Calculations on ZnTi<sub>4</sub>N<sub>3</sub> (space group No. 194) with DFT (r2SCAN) yield a bulk modulus B of 200 GPa.
With DFT (r2SCAN), we obtain for Mg<sub>2</sub>Ag<sub>3</sub>Zn (space group No. 65) a bulk modulus B of 78 GPa.
With DFT (r2SCAN), we obtain for NdMnSi (space group P4/nmm) a bulk modulus B of 75 GPa.
With DFT (r2SCAN), we obtain for Ca7Ag3N2 (space group Cmmm) a bulk modulus B of 46 GPa.
With DFT (r2SCAN), we obtain for SmCoGa5 (space group P4/mmm) a bulk modulus B of 94 GPa.
Calculations on AuSb<sub>2</sub>Xe<sub>2</sub>F<sub>12</sub> (space group No. 2) with r2SCAN+rVV10 yield a bulk modulus B of 17 GPa.
With DFT (r2SCAN), we obtain for Nb<sub>2</sub>MoRh (space group No. 123) a bulk modulus B of 227 GPa.
With DFT (r2SCAN), we obtain for Y<sub>2</sub>Pd (space group No. 140) a bulk modulus B of 67 GPa.
Calculations on Ag<sub>3</sub>SbF<sub>12</sub> (space group No. 2) with DFT (r2SCAN) yield a bulk modulus B of 22 GPa.
With r2SCAN+rVV10, we obtain for KLiO (space group P4/nmm) a bulk modulus B of 50 GPa.
With GAM, we obtain for BeCd<sub>3</sub>TeS<sub>3</sub> (space group No. 160) a bulk modulus B of 47 GPa.
Calculations on Ag<sub>15</sub>AuSn<sub>8</sub>Te<sub>16</sub>Se<sub>8</sub> (space group No. 1) with r2SCAN+rVV10 yield a bulk modulus B of 44 GPa.
With DFT (r2SCAN), we obtain for Ca2ZnAl7 (space group P-4m2) a bulk modulus B of 62 GPa.
Calculations on LaYAgCu (space group No. 99) with DFT-PBEsol yield a bulk modulus B of 67 GPa.
With DFT (r2SCAN), we obtain for Sr3In2 (space group C2/c) a bulk modulus B of 26 GPa.
With DFT (r2SCAN), we obtain for BaGa(BO3)F2 (space group P63/m) a bulk modulus B of 78 GPa.
Calculations on Y2NiCu3Ga4 (space group P-4m2) with DFT (r2SCAN) yield a bulk modulus B of 108 GPa.
With DFT (r2SCAN), we obtain for LaSc3 (space group Cmmm) a bulk modulus B of 42 GPa.
Calculations on NaHF<sub>2</sub> (space group No. 140) with DFT (r2SCAN) yield a bulk modulus B of 45 GPa.
Calculations on Zr<sub>5</sub>Ti<sub>3</sub>Pd<sub>2</sub>Au<sub>2</sub> (space group No. 44) with PET-OMat-S (machine-learned potential) yield a bulk modulus B of 118 GPa.
Calculations on TlEr3Te2 (space group Immm) with r2SCAN+rVV10 yield a bulk modulus B of 65 GPa.
With DFT (r2SCAN), we obtain for YCuAu (space group No. 187) a bulk modulus B of 97 GPa.
Calculations on YPSe<sub>4</sub> (space group No. 2) with r2SCAN+rVV10 yield a bulk modulus B of 21 GPa.
With DFT (r2SCAN), we obtain for Ga<sub>6</sub>Se<sub>7</sub> (space group No. 11) a bulk modulus B of 24 GPa.